{"formula": "Ag5SbTe6", "sg": "C2/m", "xc": "r²SCAN+rVV10", "density of states at the Fermi level [per eV per atom]": 0.50}
{"formula": "La2Rh3ZnP4", "sg": "P-4m2", "xc": "DFT-r2SCAN", "density of states at the Fermi level [per eV per atom]": 0.31}
{"formula": "RhPtAuIn", "sg": "F-43m", "xc": "DFT-r2SCAN", "density of states at the Fermi level [per eV per atom]": 0.19}
{"formula": "Ni2IrTe4", "sg": "C2/m", "xc": "DFT-r2SCAN", "density of states at the Fermi level [per eV per atom]": 0.52}
{"formula": "CaPdAl3", "sg": "P21/m", "xc": "DFT-r2SCAN", "density of states at the Fermi level [per eV per atom]": 0.43}
{"formula": "Ag3AuTe2", "sg": "P-1", "xc": "r²SCAN+rVV10", "density of states at the Fermi level [per eV per atom]": 0.19}
{"formula": "Ca5Pt3", "sg": "I4/mcm", "xc": "DFT-r2SCAN", "density of states at the Fermi level [per eV per atom]": 0.40}
{"formula": "Pd2Pt4In2B", "sg": "I4/mmm", "xc": "DFT-r2SCAN", "density of states at the Fermi level [per eV per atom]": 0.28}
{"formula": "CaIr2Al9", "sg": "P6/mmm", "xc": "DFT-r2SCAN", "density of states at the Fermi level [per eV per atom]": 0.14}
{"formula": "TiTaIrPt", "sg": "I-4m2", "xc": "DFT-r2SCAN", "density of states at the Fermi level [per eV per atom]": 0.78}
{"formula": "Ba4Ag3Au", "sg": "Pm", "xc": "DFT-r2SCAN", "density of states at the Fermi level [per eV per atom]": 0.64}
{"formula": "Nb2VB6", "sg": "P6/mmm", "xc": "DFT-r2SCAN", "density of states at the Fermi level [per eV per atom]": 0.35}
{"formula": "Y2TaNbGe2", "sg": "P-4m2", "xc": "DFT-r2SCAN", "density of states at the Fermi level [per eV per atom]": 0.30}
{"formula": "La2Co2Cu", "sg": "Immm", "xc": "DFT-r2SCAN", "density of states at the Fermi level [per eV per atom]": 0.58}
{"formula": "YCo2GeN", "sg": "Cmcm", "xc": "DFT-r2SCAN", "density of states at the Fermi level [per eV per atom]": 0.47}
{"formula": "Co2TiSn", "sg": "P63/mmc", "xc": "DFT-r2SCAN", "density of states at the Fermi level [per eV per atom]": 0.20}
{"formula": "Mg4Ir2InGe", "sg": "P-6m2", "xc": "DFT-r2SCAN", "density of states at the Fermi level [per eV per atom]": 0.57}
{"formula": "ScHfN2", "sg": "R-3m", "xc": "DFT-r2SCAN", "density of states at the Fermi level [per eV per atom]": 0.22}
{"formula": "Nb4Rh", "sg": "R-3m", "xc": "DFT-r2SCAN", "density of states at the Fermi level [per eV per atom]": 0.76}
{"formula": "SrMo4O12", "sg": "Im-3m", "xc": "r²SCAN+U", "density of states at the Fermi level [per eV per atom]": 0.17}
{"formula": "Y2Ag7Al3", "sg": "P2/m", "xc": "DFT-r2SCAN", "density of states at the Fermi level [per eV per atom]": 0.38}
{"formula": "MnPt3Zn", "sg": "C2/c", "xc": "DFT-r2SCAN", "density of states at the Fermi level [per eV per atom]": 0.46}
{"formula": "Ca2AgAl4Si3", "sg": "P-4m2", "xc": "DFT-r2SCAN", "density of states at the Fermi level [per eV per atom]": 0.42}
{"formula": "WMnAl", "sg": "I4mm", "xc": "DFT-r2SCAN", "density of states at the Fermi level [per eV per atom]": 0.40}
{"formula": "BiZrGe2O8", "sg": "I-4m2", "xc": "DFT-r2SCAN", "density of states at the Fermi level [per eV per atom]": 0.19}
{"formula": "LaCuGa", "sg": "Pnma", "xc": "DFT-r2SCAN", "density of states at the Fermi level [per eV per atom]": 0.58}
{"formula": "Mg2WPt9", "sg": "P4/mmm", "xc": "DFT-r2SCAN", "density of states at the Fermi level [per eV per atom]": 0.60}
{"formula": "Mn3Ni", "sg": "Pmmn", "xc": "DFT-r2SCAN", "density of states at the Fermi level [per eV per atom]": 0.29}
{"formula": "ScNi4Ga2Al", "sg": "R-3m", "xc": "DFT-r2SCAN", "density of states at the Fermi level [per eV per atom]": 0.47}
{"formula": "VW4O12", "sg": "Fmmm", "xc": "r²SCAN+U", "density of states at the Fermi level [per eV per atom]": 0.069}
{"formula": "La2Pd4SnP3", "sg": "P-4m2", "xc": "DFT-r2SCAN", "density of states at the Fermi level [per eV per atom]": 0.40}
{"formula": "V3C", "sg": "Cmcm", "xc": "DFT-r2SCAN", "density of states at the Fermi level [per eV per atom]": 0.46}